compound, case, theory, highest long-lived on-site d-electron moment in the paramagnetic (PM) phase [μ_B], largest unscreened (instantaneous) d-shell local moment [μ_B], quasiparticle mass enhancement
Ni2Sn3, "(0001) film, about 12 Å thick, with Al for the outermost Sn", PBEsol+DMFT, 0.030, 0.967, 1.130